optB88-vdW run on B2 RuTi in Pm-3m finished: unit cell volume (2 atoms) = 29.12 Å³, volume per atom = 14.56 Å³
PET-OMAD-S (machine-learned potential) run on Sc5Ge3 in P63/mcm finished: unit-cell volume (16 atoms) = 312.8 Å³
PBEsol run on AgIn₃As₂Se₂ in P4̄m2 finished: cell volume V (Z = 1) = 222.5 Å³, volume per atom = 27.81 Å³
PBEsol run on ZnAlSbSe in R3m finished: volume of the unit cell (hexagonal axes, 12 atoms) = 310.3 Å³, volume per atom = 25.85 Å³
r2SCAN+rVV10 run on TaMoSe₄ in P1̄ finished: volume of the conventional unit cell (24 atoms) = 534.0 Å³
PBEsol run on thallium aluminum molybdate in P3̄m1 finished: unit cell volume (12 atoms) = 196.5 Å³, volume per atom = 16.37 Å³
r2SCAN+U run on Zn₃NiO₄ in Cmc2₁ finished: volume of the conventional unit cell = 377.3 Å³, number of formula units Z = 4
PET-OMAD-S (machine-learned potential) run on Ta₂Nb₅ in I4/mmm finished: conventional cell volume (Z = 2) = 246.0 Å³
AM05 run on LiAgTe in F4̄3m finished: volume of the conventional unit cell = 278.2 Å³, number of formula units Z = 4
SevenNet-l3i5 (machine-learned potential) run on AuSbO₂ in C2/m finished: volume of the conventional unit cell (Z = 4) = 286.0 Å³
r2SCAN run on rhodium dioxide in P4₂/mnm finished: unit-cell volume (Z = 2) = 62.40 Å³, volume per atom = 10.40 Å³
r2SCAN run on ScRuNiSn in F4̄3m finished: unit cell volume (Z = 4) = 251.2 Å³
B1WC run on Na₃ClF₂ in P3̄m1 finished: unit-cell volume (6 atoms) = 91.75 Å³
r2SCAN+SOC run on Ta₃Ti₂W in Cmmm finished: cell volume = 207.6 Å³, number of formula units Z = 2
r2SCAN+rVV10 run on BaAl₂Te₄ in P4/nbm finished: conventional cell volume (Z = 2) = 490.6 Å³
r2SCAN run on NaScGeBr3Cl3 in P1 finished: unit cell volume (9 atoms) = 252.5 Å³